Computed values

Q: What does r2SCAN meta-GGA give for Cs3SrNp2O9 (P-3m1)?
A: The nearest neighbours (Np–O) is 1.97 Å, the nearest neighbours (Sr–O) is 2.55 Å and the nearest neighbours (Cs–O) is 3.10 Å.